Calculated properties

crystal; symmetry; method; result
tetragonal YCo2B2C; I4/mmm; anisotropic Eliashberg theory in PBEsol; superconducting transition temperature from anisotropic Eliashberg theory 0.1 K
rhombohedral TlIrO3; R-3; HSE06; calculated energy band gap 0.00 eV